Computed values

Ca4P2O (I4/mmm) by derived from a search for surface states (r2SCAN) => share of the crystal's semilocal gap that the face keeps 92 %